{"compound": "Co5PdAl6", "space_group": "Cmmm", "method": "PBEsol+DMFT", "Sommerfeld constant [mJ/(mol K²)]": 31.69}